{"compound": "Mg2Cu2Al", "space_group": "Immm", "method": "MACE-MPA-0 (machine-learned potential)", "unit cell volume [Å³]": 168.1, "number of atoms in the cell": 10, "volume per atom [Å³]": 16.81}
{"compound": "Nb5Co3", "space_group": "P4/mmm, tetragonal", "method": "r²SCAN", "unit cell volume (Z = 1) [Å³]": 125.1}
{"compound": "D03 Fe3Al", "method": "LDA", "unit cell volume [Å³]": 176.1, "number of formula units Z": 4}
{"compound": "K4Mg3ZnAs4", "space_group": "P-42m, tetragonal", "method": "r²SCAN", "unit cell volume [Å³]": 311.3, "number of formula units Z": 1}
{"compound": "monoclinic Y2O3", "space_group": "C2/m", "method": "SevenNet-0 (machine-learned potential)", "unit cell volume [Å³]": 424.2, "number of atoms in the cell": 30}
{"compound": "CdY3Al2", "space_group": "P4/mmm", "method": "GGA-PBEsol", "unit cell volume [Å³]": 140.7, "number of formula units Z": 1, "volume per atom [Å³]": 23.46}
{"compound": "Ga3InO6", "space_group": "Cm, monoclinic", "method": "SevenNet-0 (machine-learned potential)", "unit cell volume [Å³]": 236.5, "number of formula units Z": 2, "volume per atom [Å³]": 11.83}
{"compound": "NpF4", "space_group": "C2/c", "method": "r²SCAN", "unit cell volume [Å³]": 916.2, "number of formula units Z": 12, "volume per atom [Å³]": 15.27}
{"compound": "TaSi3C2Ge2", "space_group": "P3m1", "method": "rev-vdW-DF2", "unit cell volume (16 atoms) [Å³]": 233.3}
{"compound": "ordered NiGa0.5Al0.5", "space_group": "P63/mmc, hexagonal", "method": "r²SCAN", "unit cell volume (8 atoms) [Å³]": 101.3}
{"compound": "Cu2HgGeTe4", "space_group": "Pmn21", "method": "PET-OMAD-S+D3(BJ) (machine-learned potential)", "unit cell volume (Z = 2) [Å³]": 433.3}
{"compound": "Na2PbS2", "space_group": "P-3m1, trigonal", "method": "WC", "unit cell volume (5 atoms) [Å³]": 122.0}
{"compound": "La2Co2AlSi", "space_group": "P4mm, tetragonal", "method": "AM05", "unit cell volume [Å³]": 118.7, "number of atoms in the cell": 6}
{"compound": "KLuFeO3", "space_group": "Cmcm", "method": "r2SCAN+U", "unit cell volume [Å³]": 396.0, "number of atoms in the cell": 24}
{"compound": "ScSe2", "space_group": "C2/m, monoclinic", "method": "GGA-PBEsol", "unit cell volume (Z = 4) [Å³]": 278.4}
{"compound": "Li2PbRuF8", "space_group": "C2/m, monoclinic", "method": "r²SCAN", "unit cell volume (Z = 2) [Å³]": 321.6, "volume per atom [Å³]": 13.40}
{"compound": "CuBSe2", "space_group": "C2/m, monoclinic", "method": "r²SCAN", "unit cell volume [Å³]": 297.0, "number of atoms in the cell": 16, "volume per atom [Å³]": 18.56}
{"compound": "Ag2CdSiSe4", "space_group": "Ama2, orthorhombic", "method": "GGA-PBE", "unit cell volume (Z = 4) [Å³]": 872.8}
{"compound": "KNa2Au3SbAs", "space_group": "R3m, rhombohedral", "method": "r²SCAN", "unit cell volume (hexagonal axes, 24 atoms) [Å³]": 607.7}
{"compound": "Sb2SO6", "space_group": "C2/c, monoclinic", "method": "GGA-PBEsol", "remark": "doubtful: two programs disagree under PBEsol", "unit cell volume (36 atoms) [Å³]": 482.5}
{"compound": "Rb4Hf2(O2)F10", "space_group": "C2/m, monoclinic", "method": "r2SCAN+rVV10", "unit cell volume [Å³]": 565.9, "number of formula units Z": 2, "volume per atom [Å³]": 15.72}
{"compound": "HfZr2TiO8", "space_group": "Pmm2, orthorhombic", "method": "SevenNet-l3i5+D3(BJ) (machine-learned potential)", "unit cell volume (12 atoms) [Å³]": 132.2}
{"compound": "NbW3CN3", "space_group": "P3m1, trigonal", "method": "GGA-PBEsol", "unit cell volume [Å³]": 82.55, "number of atoms in the cell": 8}
{"compound": "Bi6TeO12", "space_group": "R-3, rhombohedral", "method": "r²SCAN", "unit cell volume (hexagonal axes, 57 atoms) [Å³]": 892.1, "volume per atom [Å³]": 15.65}